First-principles data

- Ti2MoCu (space group #225): GGA-PBEsol (remark: without LO-TO splitting) top optical phonon 257 cm⁻¹
- CrPd2 (space group #62): r²SCAN net moment 0.00 μB per atom
- ZnSnSb2(100)/HgCdTe2(001) [zincblende (100)] stack: r2SCAN+rVV10 work of separation 0.98 J/m², shortest distance across 2.65 Å
- Mg2NiO3 (space group #71): r2SCAN+U shifted to the HSE06 gap refractive index at 589 nm (along a) 1.84, refractive index at 589 nm (along b) 1.90, refractive index at 589 nm (along c) 1.84
- KNaMgCl4 (space group #11): r2SCAN + SOC r2SCAN gap with the coupling 5.73 eV
- CaTaPd6 (space group #123): r²SCAN volume 16.1 Å³ per atom
- CsHoTe2 (space group R-3m), temperature: 300: r2SCAN+rVV10 lattice thermal conductivity in its best direction at 300 K by the Boltzmann equation in r2SCAN 2.29 W/(m K), mean lattice thermal conductivity with one isotope of each element at 300 K by the Boltzmann equation in r2SCAN 2.18 W/(m K), share of the heat-carrying phonons' scattering that is by four-phonon collisions at 300 K by the Boltzmann equation in r2SCAN 10.0 %, free path beyond which half of the heat is carried at 300 K by the Boltzmann equation in r2SCAN 16.5 nm, lattice thermal conductivity along a at 300 K by the Boltzmann equation in r2SCAN 2.29 W/(m K), lattice thermal conductivity along b at 300 K by the Boltzmann equation in r2SCAN 2.29 W/(m K)
- LaYIn (space group #194): r²SCAN absorption of a small sphere in water (400 to 700 nm) 19 μm²/μm³, absorption of a small sphere in water (700 to 1350 nm) 6.2 μm²/μm³
- C3H5BrN2O (space group #14): r2SCAN+rVV10 shifted to the HSE06 gap refractive index at long wavelengths 1.72, electronic permittivity 2.97, refractive index at 589 nm 1.75, birefringence at long wavelengths 0.144, birefringence at 589 nm 0.153, Abbe number 35
- Ca2Al2Se5 (space group #164): rVV10 energy of formation -1.34 eV per atom
- Ce3Pd20Ge6 (space group #225): r²SCAN electrons per atom (filled shells, Ce 5d) 2.0, band centre from the Fermi level (filled shells, Ce 5d) -3.04 eV, electrons per atom (filled shells, Ce 4f) 1.2, band centre from the Fermi level (filled shells, Ce 4f) -0.52 eV, electrons per atom (filled shells, Pd 4d) 9.3, band centre from the Fermi level (filled shells, Pd 4d) -3.12 eV
- BaLaPt2 (space group #166): r²SCAN states at the Fermi level 0.52 per eV per atom
- RhSbSe (space group #198), V_Sb: r2SCAN with HSE06 band edges unpaired electrons (charge +1) 0.00, unpaired electrons (charge 0) 1
- m-GaTe, Br_Te, site multiplicity 4, Wyckoff letter i, coordinates 0.04, 0, 0.33: r2SCAN+rVV10 with HSE06 band edges zero phonon line (hole capture at charge -1) 0.85 eV, relaxation energy (hole capture at charge -1) 0.63 eV, mean phonon energy (hole capture at charge -1) 8 meV, lower bound on the Huang Rhys factor (hole capture at charge -1) 76.0, classical barrier to nonradiative capture (hole capture at charge -1) 0.02 eV
- tetragonal BiCoO3 (space group #99): r2SCAN+U field gradient Vzz (Bi) -33.0 ×10²¹ V/m², field gradient's asymmetry (Bi) 0.00, quadrupole coupling size (Bi) 336 MHz, highest NQR line (Bi) 56.1 MHz, field gradient Vzz (Co) 14.6 ×10²¹ V/m², field gradient's asymmetry (Co) 0.00
- BaMn3(P2O7)2 (space group #14), 600 K: r2SCAN+U frequency below which heat is carried (50%) 51 cm-1, frequency below which heat is carried (90%) 196 cm-1